{"formula": "LiLa₂PdO₆", "sg": "P2₁/c", "xc": "r2SCAN", "unit cell volume [Å³]": 244.0, "number of atoms in the cell": 20}
{"formula": "Mg6Zn2S3O2SeTe2", "sg": "Pmm2", "xc": "r2SCAN", "unit cell volume [Å³]": 344.3, "number of formula units Z": 1}
{"formula": "Ti₃Nb₂Ge₃", "sg": "P6₃/mcm", "xc": "r2SCAN", "unit-cell volume [Å³]": 268.0, "number of formula units Z": 2}
{"formula": "Bi₄PtTe₃", "sg": "R3m", "xc": "r²SCAN+rVV10", "volume of the unit cell (hexagonal axes) [Å³]": 745.9, "number of atoms in the cell": 24}
{"formula": "Pt₃Mg", "sg": "I4/mmm", "xc": "MACE-MPA-0 (machine-learned potential)", "volume of the unit cell [Å³]": 124.6, "number of formula units Z": 2}
{"formula": "PuPdPt₂", "sg": "P4/mmm", "xc": "r2SCAN", "unit cell volume (Z = 1) [Å³]": 70.60, "volume per atom [Å³]": 17.65}
{"formula": "TiAl₂", "sg": "P6₂22", "xc": "PET-MAD-S 1.6 (machine-learned potential)", "volume of the unit cell [Å³]": 148.1, "number of atoms in the cell": 9, "volume per atom [Å³]": 16.46}
{"formula": "Ti2SnO6", "sg": "P-31m", "xc": "HSE06", "cell volume V (Z = 1) [Å³]": 96.00}
{"formula": "MnWCoNi", "sg": "Fmmm", "xc": "MACE-MPA-0 (machine-learned potential)", "conventional cell volume [Å³]": 392.5, "number of formula units Z": 8}
{"formula": "Sr₄Bi₂Se", "sg": "I4/mmm", "xc": "r2SCAN", "volume of the conventional unit cell (Z = 2) [Å³]": 561.9}
{"formula": "rock-salt cesium chloride", "sg": "Fm3̄m", "xc": "PBEsol", "volume of the unit cell (8 atoms) [Å³]": 326.7, "volume per atom [Å³]": 40.84}
{"formula": "In₄GaAsSb₄", "sg": "Imm2", "xc": "LDA", "unit cell volume [Å³]": 624.3, "number of formula units Z": 2, "volume per atom [Å³]": 31.22}
{"formula": "HfO2", "sg": "P63mc", "xc": "PBE+D3(BJ)", "volume of the unit cell [Å³]": 79.36, "number of atoms in the cell": 6}
{"formula": "2H-cuprous aluminate", "xc": "WC", "unit cell volume [Å³]": 79.77, "number of atoms in the cell": 8}
{"formula": "GeSb2S4", "sg": "R-3m", "xc": "LDA", "unit cell volume (hexagonal axes, 21 atoms) [Å³]": 453.3, "volume per atom [Å³]": 21.59}
{"formula": "Na₂CoAlO₄", "sg": "R3̄m", "xc": "r2SCAN", "unit cell volume (hexagonal axes, 24 atoms) [Å³]": 223.9}
{"formula": "Li2TiSiO5", "sg": "P4/nmm", "xc": "r2SCAN", "cell volume V [Å³]": 181.4, "number of atoms in the cell": 18}
{"formula": "Li₂ZnSiTe₄", "sg": "I4̄2m", "xc": "r2SCAN", "volume of the unit cell [Å³]": 462.6, "number of atoms in the cell": 16}
{"formula": "delta-zirconium dihydride", "sg": "Fm3̄m", "xc": "r2SCAN", "unit cell volume [Å³]": 110.5, "number of formula units Z": 4}
{"formula": "Y2Au5Al8Si2", "sg": "Cmmm", "xc": "r2SCAN", "volume of the unit cell (Z = 2) [Å³]": 635.8, "volume per atom [Å³]": 18.70}
{"formula": "Sr3Zn2Sn2", "sg": "Immm", "xc": "r2SCAN", "cell volume (Z = 2) [Å³]": 434.2}
{"formula": "Pt₂AsN₃", "sg": "P2₁", "xc": "PBEsol", "volume of the conventional unit cell (Z = 2) [Å³]": 141.3}
{"formula": "VSnTaS₆", "sg": "Cm", "xc": "r²SCAN+D3(BJ)", "volume of the conventional unit cell (Z = 2) [Å³]": 371.0, "volume per atom [Å³]": 20.61}
{"formula": "PbB₂SnO₆", "sg": "R3̄", "xc": "PBEsol", "cell volume (hexagonal axes) [Å³]": 362.8, "number of formula units Z": 3}
{"formula": "RbIr2As2", "sg": "I4/mmm", "xc": "r2SCAN", "unit-cell volume [Å³]": 227.6, "number of atoms in the cell": 10}
{"formula": "FeGa₂Al", "sg": "P4̄2₁m", "xc": "r2SCAN", "volume of the conventional unit cell (Z = 4) [Å³]": 246.7, "volume per atom [Å³]": 15.42}
{"formula": "Pd", "sg": "Fm-3m", "xc": "PBEsol", "unit-cell volume [Å³]": 58.25, "number of atoms in the cell": 4, "volume per atom [Å³]": 14.56}
{"formula": "TlCu₃Se₂", "sg": "R3m", "xc": "r2SCAN", "unit cell volume (hexagonal axes) [Å³]": 369.2, "number of formula units Z": 3}
{"formula": "tetragonal NaNbO3", "sg": "P4/mbm", "xc": "PET-OMAD-S (machine-learned potential)", "unit cell volume [Å³]": 118.8, "number of atoms in the cell": 10}
{"formula": "V₃NiB₅", "sg": "Cmcm", "xc": "r2SCAN", "unit-cell volume [Å³]": 301.0, "number of formula units Z": 4, "volume per atom [Å³]": 8.360}
{"formula": "TaMoSi", "sg": "P6̄2m", "xc": "PET-OMat-S (machine-learned potential)", "cell volume V (9 atoms) [Å³]": 138.9}
{"formula": "Zr₆CuGe₂", "sg": "P6̄2m", "xc": "vdW-DF2", "unit cell volume (Z = 1) [Å³]": 191.8}